First-principles data

| crystal | space group | system | theory | remark | result |
|---|---|---|---|---|---|
| monoclinic Ca2B6O11 | P21/c, monoclinic | Ca_i defect, defect formation energy minimized over growth conditions | r2SCAN with HSE06 band edges | - | defect formation energy at the valence band maximum (q = +2) -4.72 eV; defect formation energy at the valence band maximum (q = 0) 5.71 eV; defect formation energy at the valence band maximum (q = -1) 12.00 eV |
| tetragonal Al4C2SeS | I-4, tetragonal | Se_S defect, defect formation energy minimized over growth conditions | r2SCAN with HSE06 band edges | - | defect formation energy at the valence band maximum (q = 0) -0.05 eV |
| monoclinic strontium niobium nitride (Sr2NbN3) | C2/c, monoclinic | V_Nb defect, defect formation energy minimized over growth conditions | r2SCAN with HSE06 band edges | - | defect formation energy at the valence band maximum (q = -4) 14.26 eV; defect formation energy at the valence band maximum (q = -5) 17.04 eV |
| Ruddlesden-Popper Sr2TiO4 | I4/mmm | Cl on O's site, site 4e at 0 0 0.16, in the growth that favours it most | r2SCAN with HSE06 band edges | further charges may be stable | defect formation energy at the valence band maximum (q = +1) -2.43 eV |
| monoclinic barium tin oxide (Ba2Sn3O8) | C2/m, monoclinic | N_O defect, 4i site at (0.09, 0, 0.4), under the growth conditions most favorable for the defect | r2SCAN with HSE06 band edges | - | defect formation energy at the valence band maximum (q = +2) 1.84 eV; defect formation energy at the valence band maximum (q = 0) 3.09 eV; defect formation energy at the valence band maximum (q = -1) 5.11 eV |
| Mg2GaPN4 | Pmn21 | Zn on Ga's site, in the growth that favours it most | r2SCAN with HSE06 band edges | further charges may be stable | defect formation energy at the valence band maximum (q = 0) 1.91 eV; defect formation energy at the valence band maximum (q = -1) 2.80 eV |
| Ti2Pt2SnSi | Pm | Al on Si's site, site 1a at 0.25 0 0.24, in the growth that favours it most | r2SCAN with HSE06 band edges | - | defect formation energy at the valence band maximum (q = 0) 0.41 eV; defect formation energy at the valence band maximum (q = -1) 0.43 eV |
| BaBi2O6 | P-31m | Sn on Bi's site, in equilibrium with the phases into which the crystal would decompose | r2SCAN with HSE06 band edges | - | defect formation energy at the valence band maximum (q = 0) 1.48 eV; defect formation energy at the valence band maximum (q = -1) 2.96 eV |
| orthorhombic InMg2SbN4 | Pmn21, orthorhombic | O_N defect, 2a site (0, 0.68, 0.63), in equilibrium with the host's decomposition products | r2SCAN with HSE06 band edges | - | defect formation energy at the valence band maximum (q = 0) 1.73 eV; defect formation energy at the valence band maximum (q = -1) 4.67 eV |
| tetragonal HfSrO3 | I4/mcm, tetragonal | Hf_Sr defect, defect formation energy minimized over growth conditions | r2SCAN with HSE06 band edges | The perfect crystal gains by a distortion that a defect or a carrier set off in another calculation, so it is probably unstable at 0 K, and these numbers are for the undistorted form | defect formation energy at the valence band maximum (q = +2) -6.67 eV; defect formation energy at the valence band maximum (q = 0) 3.41 eV; defect formation energy at the valence band maximum (q = -1) 8.71 eV; defect formation energy at the valence band maximum (q = -2) 14.16 eV |
| CdZn4S5 | P3m1 | Li on Cd's site, site 1a at 0 0 0.21, in the growth that favours it most | r2SCAN with HSE06 band edges | further charges may be stable | defect formation energy at the valence band maximum (q = +1) 0.93 eV; defect formation energy at the valence band maximum (q = -1) 0.81 eV |
| double perovskite TaInBa2O6 | - | N_O defect, defect formation energy minimized over growth conditions | r2SCAN with HSE06 band edges | - | defect formation energy at the valence band maximum (q = +2) -0.13 eV; defect formation energy at the valence band maximum (q = +1) 1.16 eV; defect formation energy at the valence band maximum (q = 0) 2.62 eV; defect formation energy at the valence band maximum (q = -1) 4.57 eV |